Computed values

## hexagonal CoS
PBEsol+DMFT results
electronic heat capacity coefficient γ: 3.888 mJ/(mol K²)

## Ni8Sb [I4/mmm], (001) surface, 7.2 Å film
PBEsol+DMFT results
electronic heat capacity coefficient γ: 162.72 mJ/(mol K²)

## Hf2VIn intermetallic [P4/mmm, No. 123]
PBEsol+DMFT results
electronic heat capacity coefficient γ: 17.104 mJ/(mol K²)

## NiAuAgSn2 intermetallic [P3m1, No. 156]
PBEsol+DMFT results
electronic heat capacity coefficient γ: 3.840 mJ/(mol K²)

## Pd4Ni2Pt3 intermetallic [Fmm2, No. 42]
PBEsol+DMFT results
electronic heat capacity coefficient γ: 58.797 mJ/(mol K²)

## Co4NiPd3 intermetallic [R-3m, No. 166]
PBEsol+DMFT results
electronic heat capacity coefficient γ: 334.40 mJ/(mol K²)

## Zr3Nb3Ir2 intermetallic [Pmm2, No. 25], shear strain of +1.12% between the [100] and [001] directions
PBEsol+DMFT results
electronic heat capacity coefficient γ: 14.152 mJ/(mol K²)

## Mo3Co intermetallic [Pm-3n, No. 223]
PBEsol+DMFT results
electronic heat capacity coefficient γ: 21.676 mJ/(mol K²)